According to r2SCAN+rVV10, Sc4RuCo (space group I422) has an atomic volume of 19 Å3/atom.